First-principles data

CrMoO₄ (I4₁md) was studied in r2SCAN+U, where its electron mass (in the ab plane) equals 2.0 m_e and its electron mass (along c) equals 2.5 m_e. Rb₂ZrS₄ (Pbca) was studied in r2SCAN+rVV10, where its electron mass (along b) equals 5.3 m_e, its electron mass (along a) equals 5.6 m_e and its electron mass (along c) equals 18 m_e. C₁₃H₁₂O₅ (P2₁) was studied in r2SCAN+rVV10, where its electron mass (along a) equals 1.1 m_e and its electron mass (along b) equals 2.4 m_e. Within r2SCAN+rVV10, C6H18Cl2N2O2Zn (P21) is found to have an electron mass (along c) of 0.54 m_e, an electron mass (along b) of 0.64 m_e and an electron mass (normal to the bc plane) of 0.69 m_e.